Computed values

compound & symmetry & functional & result \\
\hline
Hg$_{2}$Zn$_{3}$S$_{3}$Te$_{2}$ & Cm, No. 8 & HSE06 & unit cell volume 511.5 Å³; number of formula units Z 2; volume per atom 25.58 Å³ \\
Cs$_{2}$CO$_{3}$ & P6$_{3}$/mcm, No. 193 & MACE-MPA-0 (machine-learned potential) & unit cell volume 261.0 Å³; number of formula units Z 2 \\
Rb$_{2}$TiBr$_{4}$Cl$_{2}$ & I4/mmm, No. 139 & r2SCAN & volume of the conventional unit cell 562.2 Å³; number of atoms in the cell 18 \\
Sn$_{2}$GeO$_{6}$ & P-42$_{1}$m, No. 113 & r2SCAN & unit-cell volume 200.5 Å³; number of formula units Z 2 \\
CdSe & P63/mmc & r²SCAN+rVV10 & volume of the conventional unit cell 91.64 Å³; number of atoms in the cell 4 \\
Rb$_{2}$SnI$_{6}$ & P4/mnc, No. 128 & r2SCAN & unit cell volume (Z = 2) 791.8 Å³ \\
hcp Ag & P6$_{3}$/mmc, No. 194 & EAM (force field) & volume of the unit cell 34.42 Å³; number of atoms in the cell 2; volume per atom 17.21 Å³ \\
Ca$_{5}$Bi$_{2}$O$_{2}$ & P4/mmm, No. 123 & PET-MAD-S 1.6 (machine-learned potential) & cell volume (9 atoms) 218.1 Å³; volume per atom 24.24 Å³ \\
RuAuO$_{3}$ & Pmmm, No. 47 & BEEF-vdW & unit-cell volume 62.64 Å³; number of atoms in the cell 5; volume per atom 12.53 Å³ \\
Ga$_{3}$P$_{2}$Sb & P3m1, No. 156 & PET-OMat-S (machine-learned potential) & volume of the conventional unit cell (Z = 1) 142.5 Å³ \\
LaScIr2Ga2 & P-3m1 & r2SCAN & unit cell volume 117.4 Å³; number of atoms in the cell 6 \\
ZnPb$_{4}$S$_{3}$Se$_{2}$ & I4/mmm, No. 139 & PBEsol & cell volume (20 atoms) 511.5 Å³ \\